- SrAlSiH (P3m1, #156): DFT (PBEsol) unit cell volume 73.69 Å³, number of atoms in the cell 4, volume per atom 18.42 Å³